compound	symmetry	case	method	remark	result
Ba2SeF2	Fddd	-	r2SCAN+rVV10	-	bulk modulus 50 GPa
Rb2Ag2ThS4	C2/m	-	DFT-r2SCAN	-	formation energy per atom -1.40 eV/atom
α-quartz silicon dioxide	-	complex of Ga replacing Si and Hf replacing Si	DFT-r2SCAN	Ga_Si–Hf_Si(0) has rearranged away from the named sites; Ga_Si–Hf_Si(-1) is lower with its parts further apart	(−/0) acceptor level above the valence band 1.00 eV
Pm-3m YPt3(100) on I-42m Cu2ZnGeSe4(001)	-	-	r2SCAN+rVV10	this method failed a lab check: work of separation	work of separation 1.74 J/m2
UO2F2	R-3m	sheet, 4 layers	HISS+SOC	-	computed energy gap 5.95 eV
hexagonal LiScGe	No. 189	-	DFT-r2SCAN	-	plasma energy 1.30 eV; rms electron group velocity at E_F 3.88 ×10⁵ m/s; ρ_0 × λ 116 ×10⁻¹⁶ Ω m²; minimum plasma energy ħω_p 1.07 eV; largest principal plasma frequency 1.68 eV; product of resistivity and electron mean free path along the most favourable axis 76.3 ×10⁻¹⁶ Ω m²
monoclinic Na4BeF6	No. 9	-	r2SCAN + SOC	-	valence-band spin splitting Δ_v 2 meV; SOC-induced conduction-band spin splitting 0.00 meV
AgScCr2O8·2H2O	P-1	(010) surface, ending in H over half a plane of O2H2 and O, from the bulk band edges	DFT-HSE06	-	E_vac − E_VBM 7.05 eV